{"compound": "Fm-3m K2Te(111) on Pnma Ca2Si(100)", "method": "r2SCAN+rVV10 with HSE06 band edges", "barrier height for holes going from K2Te to Ca2Si [eV]": -2.47, "barrier height for electrons going from Ca2Si to K2Te [eV]": -0.37}
{"compound": "dolomite-type MgSnB2O6", "method": "a fit to the RPA's screening (on r2SCAN's bands)", "inverse screening length [Å⁻¹]": 1.49}
{"compound": "YAs on CdS(0001)", "method": "r²SCAN", "interfacial energy σ [J/m2]": -0.990}
{"compound": "orthorhombic ZrY2O5", "space_group": "Pnma, no. 62", "method": "r²SCAN", "EFG Vzz (Y) [×10²¹ V/m²]": 6.20, "asymmetry parameter of the electric field gradient at Y": 0.68, "EFG Vzz (Zr) [×10²¹ V/m²]": -6.98, "asymmetry parameter of the electric field gradient at Zr": 0.20, "absolute value of the nuclear quadrupole coupling constant of zirconium [MHz]": 29.7, "position of the highest-frequency peak in the zirconium NQR spectrum [MHz]": 8.84}
{"compound": "tetragonal ordered Ga0.2Al0.8N", "space_group": "I4/m, no. 87", "system": "uniaxial strain ε = +1.5% along [001]", "method": "PBEsol", "lowest zone-center optical phonon frequency (negative if imaginary) [cm-1]": 239.1, "average lattice thermal conductivity at room temperature [W m⁻¹ K⁻¹]": 24.90, "in-plane (⊥ c) lattice thermal conductivity at room temperature [W m⁻¹ K⁻¹]": 25.71, "c-axis κ_lat at room temperature [W m⁻¹ K⁻¹]": 23.29, "Tr(κL)/3 at room temperature with zero isotopic mass variance [W m⁻¹ K⁻¹]": 25.04}
{"compound": "monoclinic TiHf2S6", "space_group": "C2/m, no. 12", "system": "Al_{Ti} center", "method": "DD-RSH-CAM", "remark": "further charges may be stable", "(+/−) transition level above the valence band [eV]": 0.08, "(+/−) transition level below the conduction band [eV]": 1.44}
{"compound": "V2GaC(0001) (P6_3/mmc)/niobium disilicide (10-11) (P6_222) interface", "method": "r2SCAN+rVV10", "ideal work of separation [J/m2]": 4.44, "minimum distance across the interface d_min [Å]": 2.34, "work function of V2GaC minus that of NbSi2 [eV]": -0.242}
{"compound": "monoclinic RuFeP4", "space_group": "P2/m, no. 10", "method": "HSE06 with spin–orbit coupling", "relaxation-time-normalized electrical conductivity of the undoped crystal along its most conductive axis at 600 K [×10¹⁸ per Ω m s]": 0.00019, "relaxation-time-normalized electrical conductivity of the undoped crystal along its most conductive axis at 900 K [×10¹⁸ per Ω m s]": 0.014, "undoped σ/τ along the second-best conducting axis at 600 K [×10¹⁸ per Ω m s]": 0.00017, "undoped σ/τ along the second-best conducting axis at 900 K [×10¹⁸ per Ω m s]": 0.012, "intrinsic conductivity per relaxation time σ/τ at 600 K along the least conductive axis [×10¹⁸ per Ω m s]": 0.00017, "intrinsic conductivity per relaxation time σ/τ at 900 K along the least conductive axis [×10¹⁸ per Ω m s]": 0.011}